DFT results

V3Mo5 intermetallic in P4/mmm, no. 123, -0.5% (001) biaxial strain by r²SCAN -> strain normal to the (001) plane 0.354 %